LaBi (space group Fm-3m, no. 225) was studied in r2SCAN, where its volumetric mass density equals 7.82 g cm⁻³, its E_compound − E_competing phases equals -269 meV atom⁻¹, its atomisation energy per atom equals 4.42 eV/atom and its electronic DOS g(E_F) equals 0.07 per eV per atom. Within r2SCAN, BaSnF6 (space group R-3m, no. 166) (uniaxial [11-20] strain of -1%) is found to have a min. optical phonon freq. at Γ (imag. as negative) of -56.31 cm^-1, a mean high-frequency relative permittivity of 2.284 and a long-wavelength refractive index n_∞ averaged over polarisation directions of 1.511. Rb2ZnCrS4 (space group Fddd, no. 70) was studied in r2SCAN+rVV10, where its abs(C_Q) for Zn equals 7.74 MHz, its highest Zn NQR frequency equals 2.28 MHz, its Cr-site V_zz equals 0.27 ×10²¹ V/m², its asymmetry parameter of the electric field gradient at Cr equals 0.51, its abs(C_Q) for Cr equals 0.965 MHz and its highest Cr NQR frequency equals 0.503 MHz. Na2CdGeF8 (space group Cmmm, no. 65) was studied in r2SCAN, where its Ge-site V_zz equals -2.49 ×10²¹ V/m², its asymmetry parameter of the electric field gradient at Ge equals 0.69, its abs(C_Q) for Ge equals 11.8 MHz and its highest Ge NQR frequency equals 1.89 MHz. Within r2SCAN+U, inverse spinel NiGa2O4 (space group P4122, no. 91) is found to have a 2p-projected electron count per O site in the occupied bands of 5.0 and a DOS-weighted average of E − E_VBM over occupied O 2p states of -3.18 eV. Within PBEsol, ordered Si0.5Ge0.125Sn0.375 (space group R3m, no. 160) ((0001) biaxial strain, ε = +2%) is found to have a min. optical phonon freq. at Γ (imag. as negative) of 34.87 cm^-1. Ca2VN3 (space group Cmce, no. 64) was studied in HSE06, where its calculated lowest direct bandgap equals 2.40 eV and its calculated band gap including spin-orbit coupling equals 2.40 eV. Within PBEsol, Hf2CS (space group R3m, no. 160) (remark: doubtful) is found to have a basal-plane ρ_e-ph at 300 K of 26.98 μΩ-cm, a phonon-limited electrical resistivity ρ_c at 300 K of 52.35 μΩ-cm, a λ_ep of 0.102 and a conduction-electron mean free path at 300 K of 25.87 nm. Ti4NbCN4 (space group P63/mmc, no. 194) was studied in linear response in r2SCAN, where its total EPC strength equals 0.62. Within r2SCAN+U, Cs2UOI5 (space group I4mm, no. 107) is found to have an E_f of -1.70 eV/atom. Within r2SCAN, the (100) surface of Hf (space group Im-3m) (ending in Hf over Hf) is found to have a scalar surface stress ½ Tr f (positive if tensile) of 2.9 N/m. Within PET-OMAD-S (machine-learned potential), ordered BaTeSe0.5S1.5 (space group Fmm2, no. 42) is found to have a volume of 28.1 Å3/atom. Zr6NiC4 (space group Cmcm) was studied in r2SCAN, where its g(E_F) equals 0.29 per eV per atom. Ga2Se3 (space group I41md, no. 109) was studied in r2SCAN, where its ε_s equals 8.0. ZnSe (space group R-3m, no. 166) was studied in vdW-DF-cx, where its electron effective mass equals 0.17 m₀. In experiments on ZnSe (cubic, F-43m), the electron mass is 0.17 m_e. Within r2SCAN+rVV10, Sr3Y2UP6 (space group C2/m, no. 12) (600 K) is found to have a cubic anharmonic force as a percentage of the harmonic force at classical thermal displacements of 23, a percent of heat-carrying phonon scattering due to four-phonon processes of 8 and a percentage contribution of tunneling to thermal conductivity of 5. Within r2SCAN, Co5Rh (space group C2/m, no. 12) is found to have a plasma frequency of 6.47 eV, a root-mean-square Fermi velocity of 4.69 ×10⁵ m/s, a product of electrical resistivity ρ and carrier mean free path λ of 6.92 ×10⁻¹⁶ Ω m², a plasma frequency along the direction where it is lowest of 6.28 eV, a max. plasma freq. of 6.73 eV and a ρ_0λ along the best axis of 6.31 ×10⁻¹⁶ Ω m². Within r2SCAN+rVV10, ordered Ba3SiI1.5Cl0.5 (space group C2/m, no. 12) is found to have a shortest Ba–Si bond length of 3.04 Å, a shortest Ba–Cl bond length of 3.32 Å and a shortest Ba–I bond length of 3.62 Å. Within the RPA on formation and cohesion (on r2SCAN's orbitals), RhB (space group I41md, no. 109) is found to have a RPA energy of formation ΔE_f of -0.25 eV/atom and a RPA cohesive energy of 5.87 eV/atom. Within r2SCAN, Ti6InBi (space group Amm2) is found to have a maximum local moment m_max of 1.04 Bohr magnetons, a net magnetization of 0.00 T, an absolute DOS spin polarization at E_F of 0.00 % and an energy of the lowest non-ferromagnetic order relative to the ferromagnetic state of -48 meV per magnetic atom. grumiplucite (Bi2HgS4) was studied in HSE06+SOC, where its undoped electrical conductivity over relaxation time along the best-conducting direction at 900 K equals 0.0018 ×10¹⁸ per Ω m s, its σ_2/τ (undoped, 900 K) equals 0.0012 ×10¹⁸ per Ω m s and its undoped σ/τ along the least conducting axis at 900 K equals 0.00077 ×10¹⁸ per Ω m s. Within AM05, the (111) surface of Ti6Ga2C (space group Fm-3m) (18.7 Å film) is found to have a workfunction of 3.79 eV. C12H8FeN4S2 (space group C2/c, no. 15) was studied in r2SCAN+rVV10, where its K/μ equals 2.05, its longitudinal sound velocity equals 4.92 km/s, its transverse acoustic velocity equals 2.68 km/s, its mean sound velocity v_m equals 2.99 km/s, its Debye temperature (Θ_D) equals 396 K and its κ_ph,min equals 1.1 W/m·K. Ca5Ga6O14 (space group Cc) was studied in r2SCAN, where its net spin moment equals 0.00 μ_B/atom. Within r2SCAN+rVV10, AlHfON glass (24 at.% Al, 18.1 at.% Hf, 28.9 at.% O and 28.9 at.% N) (remark: a learned potential made the glass) is found to have a specific mass of 6.62 g cm⁻³. Within HSE06, with r2SCAN's spin-orbit correction, InCl2F (space group Immm, no. 71) (wavelength: 193, thickness: 2000, diameter: 80, bias: 5, gap: HSE06, bands: semilocal) is found to have a calculated bandgap of the photodiode absorber of 4.76 eV. Within r2SCAN+rVV10, CrSe2 (space group P-3m1) is found to have an E_f of -0.65 eV/atom. PbNpO2(TeO3)2 (space group C2/m) was studied in r2SCAN+rVV10, where its net spin moment equals 0.00 μ_B/atom. Within r2SCAN+rVV10, the Lu2CCl2 bilayer is found to have an energy per unit area required to separate the layers of 0.24 J/m², an in-plane interlayer spring constant per unit area (k_∥) of 11.8 GPa/nm and a z_min(upper-layer nuclei) − z_max(lower-layer nuclei) of 3.022 Å. SrNiF4 (space group Cmc21, no. 36) was studied in HISS (remark: not the ground state), where its net spin moment equals 0.33 μ_B/atom. BaAg2O2 (space group I41/amd, no. 141) was studied in MACE-MPA-0 (machine-learned potential), where its E_f equals -1.23 eV/atom. TiWSi (space group Pnma) was studied in r2SCAN, where its intensity reflection coefficient at 450 nm equals 50 %, its intensity reflection coefficient at 550 nm equals 55 %, its intensity reflection coefficient at 633 nm equals 53 % and its intensity reflection coefficient at 650 nm equals 53 %.